DFT-LDA run on B8 BaO finished: unit cell volume = 77.90 Å³, number of formula units Z = 2
DFT (PBEsol) run on AsGa5P4 (space group Cm) finished: volume of the unit cell = 411.7 Å³, number of formula units Z = 2, volume per atom = 20.58 Å³
DFT (PBEsol) run on coloradoite (HgTe) finished: unit cell volume (8 atoms) = 276.9 Å³
DFT (PBEsol) run on Cd5ZnTeS3Se2 (space group Cm) finished: volume of the unit cell = 628.5 Å³, number of formula units Z = 2
DFT-LDA run on CsCl-type AlOs finished: conventional cell volume (Z = 1) = 26.26 Å³
optB88-vdW run on h-BN finished: unit cell volume = 36.15 Å³, number of formula units Z = 2
DFT (PBEsol) run on GeHfSi2Ti2Zr3 (space group Amm2) finished: volume of the unit cell = 322.3 Å³, number of formula units Z = 2, volume per atom = 17.91 Å³
r2SCAN meta-GGA run on IrScSi2 (space group Pnma) finished: unit-cell volume (Z = 4) = 267.7 Å³